DFT results

When MgCdCu4P4 [C2/m] is calculated with DFT (r2SCAN), the average Cu-site bond length (7 nearest neighbors) is 2.449 angstrom.